Simulation summary

[r2SCAN] LiCaAs (space group Pnma): m_h* along the heaviest direction = 0.85 m_0, splitting between the top two valence bands at the VBM = 0.10 eV, closest approach in energy of the next band to the lowest conduction band in the vicinity of the CBM = 0.00 eV, minimum VB1–VB2 splitting over states near the VBM = 0.03 eV, average effective mass of the heavier carrier (r2SCAN) = 0.60 m_0
[r²SCAN+rVV10] Ba4Bi2O (space group I4mm): m_h* along the heaviest direction = 2.98 m_0, splitting between the top two valence bands at the VBM = 0.00 eV, closest approach in energy of the next band to the lowest conduction band in the vicinity of the CBM = 0.28 eV, minimum VB1–VB2 splitting over states near the VBM = 0.00 eV, max(⟨m_e*⟩, ⟨m_h*⟩) = 0.32 m_0
[r²SCAN+rVV10] CrLuSe3 (space group #161): m_h* along the heaviest direction = 0.68 m_0, splitting between the top two valence bands at the VBM = 0.28 eV, closest approach in energy of the next band to the lowest conduction band in the vicinity of the CBM = 0.36 eV, minimum VB1–VB2 splitting over states near the VBM = 0.19 eV
[r2SCAN] Pt2CuS4 (space group #10): m_h* along the heaviest direction = 1.908 m_0, splitting between the top two valence bands at the VBM = 0.90 eV, max(⟨m_e*⟩, ⟨m_h*⟩) = 0.77 m_0
[r²SCAN+rVV10] In2AsSeI (space group #31) (remark: or more): m_h* along the heaviest direction = 50 m_0
[r2SCAN] SrPbS2 (space group R-3m): m_h* along the heaviest direction = 0.47 m_0, splitting between the top two valence bands at the VBM = 0.94 eV, closest approach in energy of the next band to the lowest conduction band in the vicinity of the CBM = 1.32 eV, minimum VB1–VB2 splitting over states near the VBM = 0.84 eV, absolute CBM offset between spin channels = 0.00 eV, splitting between the spin-up and spin-down valence band maxima = 0.00 eV
[r2SCAN] lithium orthogermanate (space group #63): m_h* along the heaviest direction = 8.05 m_0, splitting between the top two valence bands at the VBM = 0.03 eV, closest approach in energy of the next band to the lowest conduction band in the vicinity of the CBM = 1.62 eV, minimum VB1–VB2 splitting over states near the VBM = 0.00 eV, absolute CBM offset between spin channels = 0.00 eV, splitting between the spin-up and spin-down valence band maxima = 0.00 eV
[r2SCAN] RuMg2H6 (space group #225): m_h* along the heaviest direction = 8.69 m_0, splitting between the top two valence bands at the VBM = 0.41 eV, closest approach in energy of the next band to the lowest conduction band in the vicinity of the CBM = 2.38 eV, minimum VB1–VB2 splitting over states near the VBM = 0.00 eV, hole Fermi surface complexity factor = 8.9
[r²SCAN+rVV10] In2BaSe4 (space group #62): m_h* along the heaviest direction = 3.55 m_0, splitting between the top two valence bands at the VBM = 0.00 eV, closest approach in energy of the next band to the lowest conduction band in the vicinity of the CBM = 0.30 eV, minimum VB1–VB2 splitting over states near the VBM = 0.00 eV, absolute CBM offset between spin channels = 0.00 eV, splitting between the spin-up and spin-down valence band maxima = 0.00 eV
[r2SCAN] CuLuSe2 (space group #156): m_h* along the heaviest direction = 0.886 m_0, splitting between the top two valence bands at the VBM = 0.00 eV
[r2SCAN] Bi2GeO5 (space group Cmc21): m_h* along the heaviest direction = 6.01 m_0, splitting between the top two valence bands at the VBM = 0.49 eV, closest approach in energy of the next band to the lowest conduction band in the vicinity of the CBM = 1.10 eV, minimum VB1–VB2 splitting over states near the VBM = 0.26 eV
[r²SCAN+rVV10] ilmenite-type calcium stannate: m_h* along the heaviest direction = 3.88 m_0, splitting between the top two valence bands at the VBM = 0.24 eV, closest approach in energy of the next band to the lowest conduction band in the vicinity of the CBM = 3.26 eV, minimum VB1–VB2 splitting over states near the VBM = 0.00 eV
[r2SCAN] Pb2NaRbO3 (space group #155): m_h* along the heaviest direction = 5.71 m_0, density of states effective mass of holes m_dh = 1.19 m_0, splitting between the top two valence bands at the VBM = 1.22 eV, minimum VB1–VB2 splitting over states near the VBM = 1.12 eV
[r²SCAN+rVV10] Cd7Te6Br2 (space group #115): m_h* along the heaviest direction = 29.74 m_0, splitting between the top two valence bands at the VBM = 0.00 eV, closest approach in energy of the next band to the lowest conduction band in the vicinity of the CBM = 0.81 eV, minimum VB1–VB2 splitting over states near the VBM = 0.00 eV, electron effective mass averaged in the layer plane = 0.12 m_0
[r2SCAN] Ga4In2O9 (space group #12): m_h* along the heaviest direction = 49.21 m_0, splitting between the top two valence bands at the VBM = 0.12 eV, closest approach in energy of the next band to the lowest conduction band in the vicinity of the CBM = 3.29 eV, minimum VB1–VB2 splitting over states near the VBM = 0.05 eV, absolute CBM offset between spin channels = 0.00 eV, splitting between the spin-up and spin-down valence band maxima = 0.00 eV
[r²SCAN+rVV10] BiCa3Br3 (space group #221): m_h* along the heaviest direction = 0.47 m_0, splitting between the top two valence bands at the VBM = 0.00 eV, closest approach in energy of the next band to the lowest conduction band in the vicinity of the CBM = 0.00 eV, minimum VB1–VB2 splitting over states near the VBM = 0.00 eV, max(⟨m_e*⟩, ⟨m_h*⟩) = 0.53 m_0, ratio of the larger to the smaller of the average electron and hole effective masses = 1.13
[r²SCAN+rVV10] beta-cadmium indium selenide (space group #82): m_h* along the heaviest direction = 0.83 m_0, splitting between the top two valence bands at the VBM = 0.00 eV, closest approach in energy of the next band to the lowest conduction band in the vicinity of the CBM = 1.70 eV, minimum VB1–VB2 splitting over states near the VBM = 0.00 eV, max(⟨m_e*⟩, ⟨m_h*⟩) = 0.78 m_0
[r2SCAN] Sr6Si2NH (space group #148): m_h* along the heaviest direction = 0.52 m_0, splitting between the top two valence bands at the VBM = 0.00 eV, closest approach in energy of the next band to the lowest conduction band in the vicinity of the CBM = 0.00 eV, minimum VB1–VB2 splitting over states near the VBM = 0.00 eV, max(⟨m_e*⟩, ⟨m_h*⟩) = 0.41 m_0
[r2SCAN] cesium silver antimony chloride double perovskite: m_h* along the heaviest direction = 0.44 m_0, splitting between the top two valence bands at the VBM = 1.24 eV, closest approach in energy of the next band to the lowest conduction band in the vicinity of the CBM = 1.82 eV, minimum VB1–VB2 splitting over states near the VBM = 1.13 eV, absolute CBM offset between spin channels = 0.00 eV, splitting between the spin-up and spin-down valence band maxima = 0.00 eV
[r²SCAN+rVV10] PtSnS (space group Pca21): m_h* along the heaviest direction = 0.76 m_0, splitting between the top two valence bands at the VBM = 0.73 eV, closest approach in energy of the next band to the lowest conduction band in the vicinity of the CBM = 0.26 eV, minimum VB1–VB2 splitting over states near the VBM = 0.19 eV, absolute CBM offset between spin channels = 0.00 eV, splitting between the spin-up and spin-down valence band maxima = 0.00 eV
[r²SCAN+rVV10] In2SCl3 (space group #166): m_h* along the heaviest direction = 4.11 m_0, splitting between the top two valence bands at the VBM = 2.26 eV, closest approach in energy of the next band to the lowest conduction band in the vicinity of the CBM = 0.40 eV, minimum VB1–VB2 splitting over states near the VBM = 2.08 eV, average in-plane m_h* = 1.62 m_0
[r²SCAN+rVV10] InKTe2 (space group #140): m_h* along the heaviest direction = 1.23 m_0, splitting between the top two valence bands at the VBM = 0.39 eV, closest approach in energy of the next band to the lowest conduction band in the vicinity of the CBM = 1.93 eV, minimum VB1–VB2 splitting over states near the VBM = 0.09 eV
[r2SCAN] tin selenide (space group #31): m_h* along the heaviest direction = 4.23 m_0, splitting between the top two valence bands at the VBM = 0.09 eV, closest approach in energy of the next band to the lowest conduction band in the vicinity of the CBM = 0.24 eV, minimum VB1–VB2 splitting over states near the VBM = 0.00 eV, max(⟨m_e*⟩, ⟨m_h*⟩) = 0.64 m_0; vs experiment: SnSe (orthorhombic, distorted NaCl, Pnma): hole mass 0.15 m_e
[r²SCAN+rVV10] InGa2Se2S (space group P1): m_h* along the heaviest direction = 1.97 m_0, splitting between the top two valence bands at the VBM = 1.30 eV, closest approach in energy of the next band to the lowest conduction band in the vicinity of the CBM = 0.50 eV, minimum VB1–VB2 splitting over states near the VBM = 1.20 eV, electron effective mass averaged in the layer plane = 0.16 m_0
[r2SCAN] Li2SnTeO6 (space group R3): m_h* along the heaviest direction = 4.37 m_0, density of states effective mass of holes m_dh = 11.06 m_0, splitting between the top two valence bands at the VBM = 0.17 eV, minimum VB1–VB2 splitting over states near the VBM = 0.00 eV
[r²SCAN+rVV10] ZnAsSe3 (space group #148): m_h* along the heaviest direction = 9.62 m_0, splitting between the top two valence bands at the VBM = 0.54 eV, closest approach in energy of the next band to the lowest conduction band in the vicinity of the CBM = 0.34 eV, minimum VB1–VB2 splitting over states near the VBM = 0.00 eV, average in-plane m_h* = 0.57 m_0
[a calculation of effective masses (r²SCAN on HSE06's structure, without spin-orbit coupling)] Ta2CaLi2O7 (space group #139): m_h* along the heaviest direction = 6.26 m_0, splitting between the top two valence bands at the VBM = 0.11 eV, closest approach in energy of the next band to the lowest conduction band in the vicinity of the CBM = 0.12 eV, minimum VB1–VB2 splitting over states near the VBM = 0.00 eV
[r2SCAN] half-Heusler HfRhSb (space group F-43m): m_h* along the heaviest direction = 0.50 m_0, splitting between the top two valence bands at the VBM = 0.00 eV, closest approach in energy of the next band to the lowest conduction band in the vicinity of the CBM = 0.43 eV, minimum VB1–VB2 splitting over states near the VBM = 0.00 eV
[a calculation of effective masses (r²SCAN on HSE06+D3's structure, without spin-orbit coupling)] C2H (space group #166) (remark: or more): m_h* along the heaviest direction = 50 m_0
[r2SCAN] NbSe2I2 (space group C2/m): m_h* along the heaviest direction = 6.53 m_0, splitting between the top two valence bands at the VBM = 0.78 eV, closest approach in energy of the next band to the lowest conduction band in the vicinity of the CBM = 0.51 eV, minimum VB1–VB2 splitting over states near the VBM = 0.59 eV, r²SCAN mean in-plane hole mass = 1.81 m_0
[r²SCAN+rVV10] AgCdScI6 (space group P1): m_h* along the heaviest direction = 3.47 m_0, splitting between the top two valence bands at the VBM = 0.05 eV, closest approach in energy of the next band to the lowest conduction band in the vicinity of the CBM = 0.17 eV, minimum VB1–VB2 splitting over states near the VBM = 0.01 eV, largest effective mass of either carrier type along any direction = 6.24 m_0, greater of the density-of-states masses m_de and m_dh = 3.81 m_0
[r²SCAN+rVV10] PbGeO3 (space group R-3): m_h* along the heaviest direction = 1.11 m_0, splitting between the top two valence bands at the VBM = 1.06 eV, closest approach in energy of the next band to the lowest conduction band in the vicinity of the CBM = 0.92 eV, minimum VB1–VB2 splitting over states near the VBM = 0.90 eV